When Ru (at 600 K) is calculated with r²SCAN, the 50% quantile of the κ<sub>L</sub>-weighted phonon frequency distribution is 164 cm^-1 and the 90% quantile of the κ<sub>L</sub>-weighted phonon frequency distribution is 217 cm^-1.